First-principles data

grossite (CaAl4O7), F-for-O substitution, 8f position, fractional coordinates 0.12, 0.25, 0.65, synthesis conditions most favouring the defect by r2SCAN with HSE06 band edges -> charge-state +1 formation energy (E_F at the VB maximum) -2.78 eV, charge-state -1 formation energy (E_F at the VB maximum) 7.15 eV
AgAuO2 (No. 14), S-for-O substitution, in equilibrium with the host's decomposition products by r2SCAN with HSE06 band edges -> charge-state 0 formation energy (E_F at the VB maximum) 5.55 eV
ScAlCO (P63mc), Si on Al's site, in the growth that favours it most by r2SCAN with HSE06 band edges (remark: further charges may be stable) -> charge-state +1 formation energy (E_F at the VB maximum) -0.95 eV, charge-state 0 formation energy (E_F at the VB maximum) 1.20 eV
CoSbS3 (No. 62), vacancy on the S sublattice, growth environment most conducive to this defect, lattice site 4c (0.28, 0.25, 0.21) by r2SCAN with HSE06 band edges (remark: further charges may be stable) -> charge-state 0 formation energy (E_F at the VB maximum) 1.23 eV, charge-state -1 formation energy (E_F at the VB maximum) 2.01 eV
Ba2CaC6O6N6 (No. 148), Er-for-Ca substitution, in equilibrium with the host's decomposition products by r2SCAN with HSE06 band edges -> charge-state +1 formation energy (E_F at the VB maximum) -2.55 eV, charge-state -1 formation energy (E_F at the VB maximum) 7.60 eV, charge-state -2 formation energy (E_F at the VB maximum) 13.29 eV, charge-state -3 formation energy (E_F at the VB maximum) 18.98 eV
CdZnO2 (Pna21), Fe on Zn's site, in the growth that favours it most by r2SCAN with HSE06 band edges (remark: further charges may be stable; Its formation energy is below zero at every Fermi level, so either the crystal takes up this defect in bulk, or a competing phase that would limit it isn't listed) -> charge-state +1 formation energy (E_F at the VB maximum) -2.17 eV
PbUO4 (No. 57), vacancy on the O sublattice, crystallographic site 8e at (0.3, 0.09, 0.58), synthesis conditions most favoring the defect by r2SCAN with HSE06 band edges (remark: further charges may be stable) -> charge-state +2 formation energy (E_F at the VB maximum) -2.40 eV, charge-state +1 formation energy (E_F at the VB maximum) -0.89 eV
V2O5 (No. 9), vacancy on the O sublattice, 4a position (0.52, 0.16, 0.02), optimal growth conditions for forming this defect by r2SCAN with HSE06 band edges (remark: further charges may be stable) -> charge-state +2 formation energy (E_F at the VB maximum) -4.14 eV, charge-state +1 formation energy (E_F at the VB maximum) -1.96 eV
WO3 (No. 14), As-for-O substitution, crystallographic site 4e at (0.25, 0.18, 0.49), synthesis conditions most favoring the defect by r2SCAN with HSE06 band edges (remark: further charges may be stable) -> charge-state +3 formation energy (E_F at the VB maximum) -5.48 eV
InSiTe3 (No. 12), I-for-Te substitution, Wyckoff 4i, x = 0.25, y = 0, z = 0.26, growth conditions giving the defect its lowest formation energy by r2SCAN+rVV10 with HSE06 band edges (remark: further charges may be stable) -> charge-state +1 formation energy (E_F at the VB maximum) 0.12 eV, charge-state 0 formation energy (E_F at the VB maximum) 1.18 eV
Sr3ZnPtO6 (No. 167), vacancy on the Pt sublattice, under the most favorable growth conditions for the defect by r2SCAN with HSE06 band edges (remark: further charges may be stable) -> charge-state +2 formation energy (E_F at the VB maximum) 5.20 eV, charge-state 0 formation energy (E_F at the VB maximum) 5.22 eV, charge-state -1 formation energy (E_F at the VB maximum) 6.50 eV, charge-state -2 formation energy (E_F at the VB maximum) 6.93 eV, charge-state -3 formation energy (E_F at the VB maximum) 7.65 eV, charge-state -4 formation energy (E_F at the VB maximum) 9.35 eV
Y4GeO8 (Pnma), Y vacancy, site 4c at 0.22 0.25 0.03, in the growth that favours it most by r2SCAN with HSE06 band edges -> charge-state +1 formation energy (E_F at the VB maximum) 5.28 eV, charge-state 0 formation energy (E_F at the VB maximum) 5.88 eV, charge-state -2 formation energy (E_F at the VB maximum) 8.15 eV, charge-state -3 formation energy (E_F at the VB maximum) 9.97 eV